{"compound": "YPtAg2", "space_group": "I4/mmm", "system": "(100) surface, 4.0 Å film", "method": "HSE", "calculated energy band gap [eV]": 0.0}
{"compound": "palladium sulfide Pd₂S", "space_group": "P-43m", "method": "r2SCAN+rVV10", "calculated energy band gap [eV]": 0.0}
{"compound": "C₉H₁₃ClN₂O₂", "space_group": "P-1", "method": "HSE", "calculated energy band gap [eV]": 2.6}
{"compound": "ScSiO", "space_group": "R-3m", "system": "at the lattice parameters of YSiO", "method": "mBJ", "calculated energy band gap [eV]": 0.5}
{"compound": "Cd₃Be₂Se₄Te", "space_group": "R3m", "method": "r²SCAN", "calculated energy band gap [eV]": 0.5}
{"compound": "palladium mercury germanide Pd₈HgGe₂", "space_group": "C2/m", "method": "SG4", "calculated energy band gap [eV]": 0.0}
{"compound": "SrLa₄ON₄", "space_group": "I4/m", "method": "r²SCAN", "calculated energy band gap [eV]": 0.8}
{"compound": "silver indium selenide Ag₃InSe₂", "space_group": "R32", "system": "at the lattice parameters of Ag₃AuSe₂", "method": "HSE", "calculated energy band gap [eV]": 0.0}
{"compound": "Ti-Cu compound TiCu₅", "space_group": "Cmmm", "method": "GGA-PBEsol", "calculated energy band gap [eV]": 0.0}
{"compound": "Hf₂CoNiSi₂Ge₂", "space_group": "P1", "system": "P1 ordering, 38% unlike pairs", "method": "HSE", "calculated energy band gap [eV]": 0.0}
{"compound": "LaHg3", "space_group": "P63/mmc", "method": "r²SCAN", "calculated energy band gap [eV]": 0.0}
{"compound": "manganese aluminum silicide Mn₂AlSi", "space_group": "I4/mmm", "system": "without spin polarization", "method": "GGA-PBEsol", "calculated energy band gap [eV]": 0.0}
{"compound": "uranium nitride UN₂", "space_group": "P4₂/mnm", "method": "r²SCAN", "calculated energy band gap [eV]": 0.6}
{"compound": "CaCu₃Ga₂Sb₂O₁₂", "space_group": "Pn-3", "method": "HSE", "calculated energy band gap [eV]": 3.6}
{"compound": "UI₂F", "space_group": "R3m", "method": "HSE", "calculated energy band gap [eV]": 1.9}
{"compound": "Hf-Ni-Cu compound Hf₈NiCu₃", "space_group": "P4/mmm", "method": "HSE", "calculated energy band gap [eV]": 0.0}